Calculated properties

We ran r2SCAN+U+rVV10 shifted to the HSE06 gap on the silver manganese bromide AgMn5Br12 (space group No. 12) and found that its refractive index at 589 nm (at 24° from a) is 1.67, its refractive index at 589 nm (along b) is 1.83 and its refractive index at 589 nm (at 33° from c) is 1.95. We ran DFT (r2SCAN) on a (001) slab of copper iron selenide (space group No. 111) and found that its surface ionization energy is 5.17 eV. When ScAgCuSi (space group F-43m) is calculated with DFT (LDA), the calculated band gap is 0.00 eV. When intermetallic Sc3Pd2Cu (space group No. 123) is calculated with DFT (r2SCAN), the shear modulus is 43.9 GPa, the Young's modulus is 116 GPa, the Poisson ratio is 0.33, the density is 6.48 g/cm³, the hydrostatic bulk modulus is 112 GPa and the universal anisotropy index is 0.04. We ran r2SCAN+rVV10 on the cesium gold sulfide CsAu3S2 (space group No. 164) (at 300 K) and found that its lattice thermal conductivity within one 100 nm grain (a) is 0.70 W/(m K), its lattice thermal conductivity within one 100 nm grain (b) is 0.70 W/(m K) and its lattice thermal conductivity within one 100 nm grain (c) is 0.37 W/(m K). When Cu3Au-type TiPt3 is calculated with DFT (r2SCAN), the mean linear thermal expansion at 300 K is 9.3 ppm/K, the mean linear thermal expansion from 300 to 1000 K is 9.6 ppm/K, the fully quasi harmonic thermal expansion at 300 K is 10.0 ppm/K, the mean Gruneisen parameter at 300 K is 2.69, the thermal pressure at 300 K is 7.1 MPa/K and the zero point swelling is 0.29 % of volume. When Al3Sc(111) on TiC(110) (rock salt structure) is calculated with r2SCAN+rVV10, the spacing is 1.66 Å. When the magnesium nickel chloride Mg2NiCl6 (space group No. 12) is calculated with r2SCAN+U+rVV10, the electron mass (along b) is 2.4 m_e.